Computed values

Task: estimate the GGA-PBEsol result for Al7Li (space group Fm-3m).
Answer: Allen–Dynes logarithmic average frequency 25.6 meV, defect-free London length λ_L 26 nm, coherence length ξ of the defect-free superconductor 1890 nm and product λ⟨ω²⟩ of EPC constant and mean square phonon frequency 346 meV²